{"compound": "V₄AuSnC₂", "space_group": "P6̄m2, #187", "method": "r2SCAN meta-GGA", "unit-cell volume (8 atoms) [Å³]": 102.9}
{"compound": "Fe₆NO", "space_group": "R3̄, #148", "method": "r2SCAN meta-GGA", "cell volume (hexagonal axes, 24 atoms) [Å³]": 262.1, "volume per atom [Å³]": 10.92}
{"compound": "CoZn₂", "space_group": "Cmcm, #63", "method": "r2SCAN meta-GGA", "volume of the conventional unit cell [Å³]": 148.8, "number of atoms in the cell": 12}
{"compound": "TaRhGa", "space_group": "P6̄2m, #189", "method": "r2SCAN meta-GGA", "unit cell volume (Z = 3) [Å³]": 136.8}